Simulation summary

Cr₂Cs₂O₇ (P1̄)
functional: DFT (r2SCAN)
theoretical VBM–CBM gap: 3.02 eV

C₂H₅N₃O₃ (Cc), 2 GPa
functional: DFT (LDA)
electron effective mass m*: 2.16 mₑ

Ba₂N₅NbW (Cmc2₁)
functional: DFT (r2SCAN)
K0: 90 GPa

C₄CaMn₃O₁₂ (R32)
functional: hybrid DFT (HSE06)
ε∞: 2.88
refractive index: 1.70
optical anisotropy Δn: 0.194
reflectivity below the band gap: 0.067
electronic polarizability: 20.3 Å³ per formula unit

Sb₂SiZn (I4̄2d)
functional: r2SCAN+rVV10
pressure derivative of the highest mode frequency: 6.6 cm-1/GPa
Grüneisen parameter of the highest-frequency mode: 1.14
lowest Grüneisen parameter among modes from 50 cm-1 upward: -1.6
bulk modulus: 60 GPa

Ba2CuO4 (I4/mmm)
functional: DFT (r2SCAN)
length of lattice vector a: 4.010 Å
lattice parameter c: 12.91 Å
ρ: 6.435 g cm⁻³
average nearest-neighbor distance: 2.161 Å
shortest nearest-neighbor distance: 1.897 Å
experimental value: Ba2CuO4 (I4/mmm): a = 3.85, c = 14.6 Å (film)

Cl₄K₂Se (I4/mmm)
functional: PBE0
K0: 12 GPa

Ca2ZrTiSi2O10 (P-1), Si vacancy
functional: r2SCAN with HSE06 band edges
remark: further charges may be stable
number of unpaired spins in charge state +4: 2
number of unpaired spins in charge state +3: 1
number of unpaired spins in charge state +1: 1
number of unpaired spins in charge state 0: 2
number of unpaired spins in charge state -3: 1
number of unpaired spins in charge state -4: 0.00